Simulation summary

Task: estimate the r2SCAN+rVV10 result for C12H8Cl2N2O5 (P-1).
Answer: electron effective mass at 9° from the normal to the ac plane 42 m₀

Task: estimate the r2SCAN result for Hf3Co2Cu (Cmmm).
Answer: net magnetization 0.21 μ_B/atom

Task: estimate the r2SCAN result for CoZrBN (P4/nmm, no. 129).
Answer: ρλ product along the least favorable axis 10.4 ×10⁻¹⁶ Ω m²

Task: estimate the r2SCAN result for Ni3GeAs (Pmmn).
Answer: spectral reflectance R(λ) at 450 nm 39 %, spectral reflectance R(λ) at 550 nm 47 %, spectral reflectance R(λ) at 633 nm 53 % and spectral reflectance R(λ) at 650 nm 54 %

Task: estimate the r2SCAN result for Ba2Ta6O21Te2 (C2/m, no. 12).
Answer: ΔE_f -2.83 eV per atom

Q: What does r2SCAN+rVV10 with HSE06 band edges give for a film of NbRuSb(110) on BeSe(110)?
A: The ΔE_v (film relative to the substrate) is 1.13 eV and the ΔE_c (film relative to the substrate) is -1.22 eV.

Q: What does r2SCAN give for ZrSe2O6 (R-3, no. 148)?
A: The ion-clamped dielectric constant (r²SCAN) is 3.39.

Task: estimate the r2SCAN result for Ti6ZnGe3 (titanium zinc germanide) (Cmcm, no. 63).
Answer: net magnetization 0.00 μ_B/atom

Task: estimate the r2SCAN+rVV10 result for GaSnTaO6 (gallium tin tantalum oxide) (P2/c, no. 13).
Answer: V/N 11.1 Å³ per atom

Q: What does r2SCAN give for the (10-12) facet of BaSrPd2P2 (barium strontium palladium phosphide) (P-3m1, no. 164) (P-terminated, with Pd beneath)?
A: The surface energy σ is 0.78 J/m2.

Q: What does Stillinger-Weber (force field) give for ordered ZnSe0.25Te0.75 (P3m1, no. 156)?
A: The lowest optical phonon frequency at Γ (imaginary shown as negative) is 44.67 1/cm.

Task: estimate the r2SCAN result for the (100) facet of Nb-W-Mo compound NbWMo3 (I4mm, no. 107) (6.3 Å thick film).
Answer: avg. NN distance r_NN 2.546 Å, film thickness t from the outermost nuclear positions 4.760 Å and minimum interatomic distance 2.477 Å

Task: estimate the r2SCAN result for SrLi2GeS4 (I-42m, no. 121) (remark: signs depend on the cell's orientation).
Answer: electro-optic coefficient r63 1.71 pm/V and electro-optic coefficient r41 1.42 pm/V

Q: What does r2SCAN+DMFT at 600 K with U = 2 eV, J = 0.7 eV and a fixed double counting give for Li15PdTe8 (F-43m) (u: 2.0, j: 0.7, double counting: fixed, bands: r2scan, kelvin: 600)?
A: The DMFT magnetic-ion character of the band-edge states (lesser of the two edge values, 0 if there is no gap or a broad band defines it) is 0.00 %.

Q: What does r2SCAN give for SrVO3F (Pm)?
A: The calculated density is 3.78 g/cc and the cohesive energy of the solid is 5.77 eV per atom.

Q: What does r2SCAN give for the Ti-Nb-Rh compound TiNbRh2 (P4/mmm, no. 123)?
A: The titanium 3d density of states at the Fermi energy per eV per titanium atom is 0.34, the niobium 4d density of states at the Fermi energy per eV per niobium atom is 0.54 and the rhodium 4d density of states at the Fermi energy per eV per rhodium atom is 0.27.

Task: estimate the PBEsol result for Sn2CP4 (Aea2, no. 41).
Answer: lowest optical phonon frequency at Γ (imaginary shown as negative) 37.56 1/cm

Task: estimate the PBEsol result for the Ni-Ag-Zn compound Ni2AgZn (P4/mmm, no. 123).
Answer: elastic constant C13 163.3 GPa, elastic constant C33 172.2 GPa, elastic constant C44 109.4 GPa, Poisson's ratio (Voigt–Reuss–Hill average) 0.376, aggregate compressional wave velocity V_P 4.829 km s⁻¹ and shear sound speed (polycrystalline) 2.150 km s⁻¹

Task: estimate the r2SCAN+rVV10 result for Ba4Bi2P (barium bismuth phosphide) (C2/m, no. 12).
Answer: shear modulus of elasticity 16.7 GPa, elastic modulus (E) 41.7 GPa, Poisson coefficient 0.24, calculated density 5.91 g/cc, bulk modulus of elasticity 24.8 GPa and universal elastic anisotropy (A_U) 1.1

Task: estimate the r2SCAN+U result for AgMn6P7O24 (P21/m, no. 11).
Answer: average Bader volume per Ag atom 22.2 Å3, average Bader volume per Mn atom 10.4 Å3, average Bader volume per P atom 2.8 Å3 and average Bader volume per O atom 14.4 Å3

Task: estimate the r2SCAN result for the (210) facet of perovskite CoSrO3 (terminated by O (out of CoO2), with Sr (out of SrO) and CoO2 beneath and, on the other side, terminated by O (out of SrO), with CoO (out of CoO2) and SrO beneath).
Answer: mean surface energy γ 1.03 J/m2 and mean tensile surface stress τ (in-plane average) 0.6 N/m

Task: estimate the r2SCAN+U result for V4O7F5 (P1, no. 1).
Answer: nearest-neighbour V–O distance 1.61 Å and nearest-neighbour V–F distance 1.85 Å

Task: estimate the PBEsol+DMFT at 600 K with a fixed double counting result for the Ti-W-Mn compound Ti2W8Mn5 (P42/mnm, no. 136) (double counting: fixed, bands: pbesol, kelvin: 600).
Answer: DMFT magnetic-ion character of the band-edge states (lesser of the two edge values, 0 if there is no gap or a broad band defines it) 0.00 %

Q: What does r2SCAN give for the Sc-Hf-Zn compound Sc3HfZn4 (P4/mmm, no. 123)?
A: The CIELAB lightness L* is 77, the colour parameter a* is -1, the b* coordinate in CIELAB colour space is 4 and the CIELAB chroma is 4.